Calculations on a (100)-oriented surface of rhodium iridium sulfide (Rh2IrS4) (space group C2/m) with the study of adsorption in HSE06+D4 (starting from r2SCAN+rVV10's structures) yield a HSE06+D4 adsorption energy of hydrogen of -1.00 eV, a HSE06+D4 adsorption energy of sulfur of -1.04 eV and a difference in adsorption energies ΔE_ads(H) − ΔE_ads(S) from D4-corrected HSE06 of 0.04 eV.
Calculations on a (0001)-oriented surface of cobalt aluminum silicide (Co2AlSi2) (space group P-3m1) with the study of adsorption in HSE06+D4 (starting from r2SCAN's structures) yield a HSE06+D4 adsorption energy of hydrogen of -0.48 eV, an energy of adsorption of CO from the D4-corrected HSE06 hybrid functional of -1.40 eV and a HSE06-D4 adsorption energy of H relative to that of CO of 0.91 eV.
Calculations on a (0001)-oriented surface of AlSiTe (space group R-3m) with the study of adsorption in HSE06+D4 (starting from r2SCAN's structures) (remark: at this coverage) yield a HSE06+D4 adsorption energy of hydrogen of 1.43 eV.
Calculations on a (100)-oriented surface of hafnium titanium nitride (HfTi2N) (space group Cmmm) with the study of adsorption in HSE06+D4 (starting from r2SCAN's structures) yield a HSE06+D4 adsorption energy of hydrogen of -1.37 eV, a HSE06+D4 adsorption energy of nitrogen of -3.09 eV and a difference in adsorption energies ΔE_ads(H) − ΔE_ads(N) from D4-corrected HSE06 of 1.72 eV.